Computed values

formula	space group	system	method	calculated energy gap between occupied and unoccupied states [eV]	net spin magnetization integrated over the cell [μ_B]	largest local spin magnetic moment μ<sub>spin</sub> [μ_B]
LiH3NI	P21	neutral H vacancy (site 2 of 3), 48-atom cell	HSE06+D3(BJ)	2.746	1	0.311